DFT results

r2SCAN meta-GGA run on weberite-type TaLa₃O₇, uniaxially strained by -0.5% along [100] finished: longest distance from Ta to its first shell of neighbours = 2.004 Å, mean transverse strain = 0.198 %